Computed values

TiAs2 (Pnnm) / r²SCAN / convex hull distance ΔE_hull: 11 meV atom⁻¹ / atomisation energy per atom: 4.17 eV/atom / electronic DOS g(EF): 0.18 per eV per atom / unrenormalized Sommerfeld coefficient γ0: 1.29 mJ/(mol K²) / theoretical density: 6.36 g/cm^3